Simulation summary

[r2SCAN] BaCa14Mg(100) slab (Amm2), Ca-terminated, with 2 Ca, Ca and BaCa2Mg beneath: work function = 3.01 eV
[r2SCAN] Hf6CN(11-22) slab (P-31c): work function = 4.01 eV